Crystal; Symmetry; Method; Remark; Result
MgBeSi2P4; I-4; r²SCAN+SOC; -; "σ_aa/τ at zero doping and T = 900 K 0.00068 ×10¹⁸ per Ω m s; σ_c/τ (undoped, 900 K) 0.00053 ×10¹⁸ per Ω m s"
ordered Mg₂Sn₀.₅Ge₀.₅; R3̄m; HSE06+SOC; -; "σ_aa/τ at zero doping and T = 300 K 0.16 ×10¹⁸ per Ω m s; σ_aa/τ at zero doping and T = 600 K 1.6 ×10¹⁸ per Ω m s; σ_aa/τ at zero doping and T = 900 K 4.9 ×10¹⁸ per Ω m s; σ_c/τ (undoped, 300 K) 0.060 ×10¹⁸ per Ω m s; σ_c/τ (undoped, 600 K) 0.72 ×10¹⁸ per Ω m s; σ_c/τ (undoped, 900 K) 2.7 ×10¹⁸ per Ω m s"
TlLuTe₂; R3̄m; HSE06+SOC; -; "intrinsic electrical conductivity divided by the relaxation time at 600 K 0.0035 ×10¹⁸ per Ω m s; intrinsic electrical conductivity divided by the relaxation time at 900 K 0.078 ×10¹⁸ per Ω m s"
RbPt2Se3; R-3m; HSE06+SOC; -; intrinsic electrical conductivity divided by the relaxation time at 900 K 0.0011 ×10¹⁸ per Ω m s
Cs₂SnAs₂; Ibam; r²SCAN+SOC; The undoped crystal's own electrons and holes change the coefficient by 10 μV/K or more up to 10¹⁸ per cm³ at 900 K, and the second set's often at heavier doping and lower temperature too. Those values hang on the gap, and on giving electrons and holes the same relaxation time. r2SCAN usually makes a gap too narrow. HSE06 gives these bands a gap of 1.68 eV; intrinsic electrical conductivity divided by the relaxation time at 900 K 0.0029 ×10¹⁸ per Ω m s
cadmium telluride; P6₄22; HSE06+SOC; -; "intrinsic electrical conductivity divided by the relaxation time at 600 K 0.0014 ×10¹⁸ per Ω m s; intrinsic electrical conductivity divided by the relaxation time at 900 K 0.035 ×10¹⁸ per Ω m s"
HfZrTiNi₃PdAs₄; Pm; r²SCAN+SOC; The undoped crystal's own electrons and holes change the coefficient by 10 μV/K or more up to 10²⁰ per cm³ at 300 K, up to 10²¹ at 600 K and up to 10²¹ at 900 K, and the second set's often at heavier doping and lower temperature too. Those values, of which some even have their sign reversed, hang on the overlap, and on giving electrons and holes the same relaxation time. r2SCAN can close a real gap. HSE06 gives these bands no gap; "largest principal value of the undoped σ/τ tensor at 300 K 24 ×10¹⁸ per Ω m s; largest principal value of the undoped σ/τ tensor at 600 K 30 ×10¹⁸ per Ω m s; largest principal value of the undoped σ/τ tensor at 900 K 38 ×10¹⁸ per Ω m s; undoped σ/τ along the second-best conducting axis at 300 K 12 ×10¹⁸ per Ω m s; undoped σ/τ along the second-best conducting axis at 600 K 15 ×10¹⁸ per Ω m s; undoped σ/τ along the second-best conducting axis at 900 K 19 ×10¹⁸ per Ω m s"
beryllium diphosphide; P4₁2₁2; r²SCAN+SOC; -; "σ_aa/τ at zero doping and T = 900 K 0.00064 ×10¹⁸ per Ω m s; σ_c/τ (undoped, 900 K) 0.0011 ×10¹⁸ per Ω m s"
Ag₆SiO₄(SeO₄); I4₁/amd; r²SCAN+SOC; The undoped crystal's own electrons and holes change the coefficient by 10 μV/K or more up to 10²⁰ per cm³ at 300 K, up to 10²⁰ at 600 K and up to 10²¹ at 900 K, and the second set's often at heavier doping and lower temperature too. Those values, of which some even have their sign reversed, hang on the gap, and on giving electrons and holes the same relaxation time. r2SCAN can close a real gap. HSE06 gives these bands a gap of 0.81 eV; "σ_aa/τ at zero doping and T = 300 K 0.99 ×10¹⁸ per Ω m s; σ_aa/τ at zero doping and T = 600 K 2.8 ×10¹⁸ per Ω m s; σ_aa/τ at zero doping and T = 900 K 4.9 ×10¹⁸ per Ω m s; σ_c/τ (undoped, 600 K) 3.0 ×10¹⁸ per Ω m s; σ_c/τ (undoped, 900 K) 5.6 ×10¹⁸ per Ω m s"
Tl₂PbZrSe₄; C2/c; r²SCAN+SOC; The undoped crystal's own electrons and holes change the coefficient by 10 μV/K or more up to 10¹⁸ per cm³ at 900 K, and the second set's often at heavier doping and lower temperature too. Those values hang on the gap, and on giving electrons and holes the same relaxation time. r2SCAN usually makes a gap too narrow. HSE06 gives these bands a gap of 0.82 eV; "relaxation-time-normalized conductivity at 300 K (undoped, third-highest principal value) 3e-06 ×10¹⁸ per Ω m s; relaxation-time-normalized conductivity at 600 K (undoped, third-highest principal value) 0.0040 ×10¹⁸ per Ω m s; relaxation-time-normalized conductivity at 900 K (undoped, third-highest principal value) 0.059 ×10¹⁸ per Ω m s"
La₄N₂Te₂Se; C2/m; HSE06+SOC; -; "largest principal value of the undoped σ/τ tensor at 600 K 9.1e-05 ×10¹⁸ per Ω m s; largest principal value of the undoped σ/τ tensor at 900 K 0.0092 ×10¹⁸ per Ω m s; undoped σ/τ along the second-best conducting axis at 600 K 6.6e-05 ×10¹⁸ per Ω m s; undoped σ/τ along the second-best conducting axis at 900 K 0.0048 ×10¹⁸ per Ω m s; relaxation-time-normalized conductivity at 600 K (undoped, third-highest principal value) 3.2e-05 ×10¹⁸ per Ω m s; relaxation-time-normalized conductivity at 900 K (undoped, third-highest principal value) 0.0023 ×10¹⁸ per Ω m s"
Ti₂Ru₃As₂; R3m; r²SCAN+SOC; The undoped crystal's own electrons and holes change the coefficient by 10 μV/K or more up to 10¹⁸ per cm³ at 600 K and up to 10¹⁹ at 900 K, and the second set's often at heavier doping and lower temperature too. Those values hang on the gap, and on giving electrons and holes the same relaxation time. r2SCAN usually makes a gap too narrow. HSE06 gives these bands a gap of 0.86 eV; "intrinsic electrical conductivity divided by the relaxation time at 300 K 8.9e-05 ×10¹⁸ per Ω m s; intrinsic electrical conductivity divided by the relaxation time at 600 K 0.052 ×10¹⁸ per Ω m s; intrinsic electrical conductivity divided by the relaxation time at 900 K 0.61 ×10¹⁸ per Ω m s"